G0W0 from r2SCAN gives Zr4C3N in R-3m an inelastic lifetime τ of 2 eV electrons in the G0W0 approximation of 10.5 fs, an electron λ$_{inel}$ (2 eV, G₀W₀) of 8.4 nm, an electron λ$_{inel}$ (5 eV, G₀W₀) of 1.1 nm, a G0W0 hole lifetime at 2 eV of 16.2 fs and a hole IMFP at 2 eV (G0W0) of 7.9 nm.
G0W0 from r2SCAN predicts that CdPd$_5$P in No. 123 has an inelastic lifetime τ of 2 eV electrons in the G0W0 approximation of 12.6 fs, an electron λ$_{inel}$ (2 eV, G₀W₀) of 9.0 nm, an electron λ$_{inel}$ (5 eV, G₀W₀) of 2.4 nm, a G0W0 hole lifetime at 2 eV of 5.5 fs and a hole IMFP at 2 eV (G0W0) of 1.22 nm.